First-principles data

Ta3Mo2 [I4/mmm, no. 139] by HISS → calculated band gap 0.00 eV
SrAg2GeO4 [I222, no. 23] by HSE06 → calculated band gap 1.10 eV